* cubic perovskite PbTiO3: WC volume of the conventional unit cell 60.40 Å³, number of atoms in the cell 5
* monoclinic SiCO4 (C2, no. 5): DFT-LDA volume of the conventional unit cell (24 atoms) 294.8 Å³
* orthorhombic Mg2WO5 (Cmcm, no. 63): HSE06 hybrid DFT volume of the conventional unit cell 383.0 Å³, number of atoms in the cell 32
* cubic LaIr2 (Fd-3m, no. 227): revPBE volume of the conventional unit cell 469.2 Å³, number of atoms in the cell 24